HSE run on zinc-blende boron nitride, Mg_B–Va_N finished: μ_spin(q = +2) = 0 μ_B, μ_spin(q = +1) = 1 μ_B, μ_spin(q = 0) = 0 μ_B, μ_spin(q = -1) = 1 μ_B
HSE run on ordered Hf₀.₅Zr₀.₅O₂ (Pc), La_Zr–Y_Zr, alloy in an ordered configuration (remark: the host may rearrange around La_Zr–Y_Zr(+1)) finished: μ_spin(q = +1) = 1 μ_B
HSE run on cubic boron arsenide (F-43m), C_As–Va_B (remark: another spin is within 0.1 eV) finished: μ_spin(q = -1) = 3 μ_B
HSE run on aluminum nitride, C_N–Li_Al (remark: C_N–Li_Al(+4) can rearrange into a lower defect; C_N–Li_Al(+4) may not be converged; C_N–Li_Al can rearrange into a lower defect) finished: μ_spin(q = +4) = 1 μ_B
HSE run on monoclinic IGZO (P2/m), Al_Zn–Mg_Zn, alloy in an ordered configuration finished: μ_spin(q = +1) = 0 μ_B
HSE run on gallium nitride, Mn_Ga–Beᵢ finished: μ_spin(q = +3) = 3 μ_B, μ_spin(q = +2) = 4 μ_B, μ_spin(q = +1) = 5 μ_B
HSE run on 4H-SiC (P63mc), S on C's site next to S on C's site finished: μ_spin(q = +3) = 1 μ_B, μ_spin(q = +2) = 0 μ_B, μ_spin(q = +1) = 1 μ_B, μ_spin(q = 0) = 0 μ_B
HSE run on monoclinic zirconia (P2₁/c), N_O–Si_Zr (remark: the host may rearrange around N_O–Si_Zr(+7); N_O–Si_Zr(+7) may not be converged) finished: μ_spin(q = +7) = 0 μ_B